r²SCAN with the coupling to phonons gives tetragonal HfZr5Zn4 in P4mm, No. 99 an electronic specific heat coefficient γ calculated with r2SCAN of 17.19 mJ/(mol K²).